formula & symmetry & case & functional & remark & result \\
\hline
hexagonal lanthana & - & Y_La–V_La pair & HSE06 & the host may rearrange around Y_La–v_La(0); the host may rearrange around v_La(0) & association energy (Fermi level at the host's own trapped hole's level, energy cost of separating the pair) 0.10 eV; association energy (neutral pair from neutral constituents, energy cost of separating the pair) 0.24 eV \\
CuSeS & P2_13 & - & r²SCAN & - & average Bader charge of Cu 0.61 e; average Bader charge of Se -0.11 e; average Bader charge of S -0.50 e \\
Mo9O23F8 & Pc & - & r²SCAN+U+rVV10 & - & calculated smallest direct band-gap energy Eg,dir 2.71 eV \\
RbPa2Br8 & P-1 & - & r²SCAN+rVV10 & - & hull distance 26 meV atom⁻¹; cohesive energy of the solid 4.13 eV per atom; density 5.07 g/cm3; formation energy per atom including spin-orbit coupling -1.714 eV per atom \\
KB2BiO6 & R-3 & on the lattice of KB2SbO6 & r²SCAN & - & lowest q = 0 optical phonon frequency ν_opt (minus sign if imaginary) 116.7 cm-1; orientationally averaged electronic relative permittivity εr,∞ 3.418; direction-averaged n(0) 1.849; birefringence Δn (ne − no) -0.336 \\
YCoF6 & C2 & - & r²SCAN+U shifted to the HSE06 gap & - & n∞ 1.53; high-frequency relative permittivity 2.35; refractive index at a wavelength of 589 nm 1.55; birefringence Δn at long wavelengths 0.036; birefringence Δn at 589 nm 0.040; Abbe's number 37 \\
Zn5SSe3Te & R3m & - & r²SCAN+rVV10 & - & ΔHf -0.8 eV per atom \\
ZrW2NbC4 & C2/m & +0.8% biaxial strain in the (001) plane & r²SCAN & - & length of lattice vector a 10.52 angstrom; length of lattice vector b 3.174 angstrom; cell length c 5.501 angstrom; density 11.00 g/cm3; nearest-neighbor distance averaged over all atoms 2.184 angstrom; min. Nb–1NN distance 2.231 angstrom \\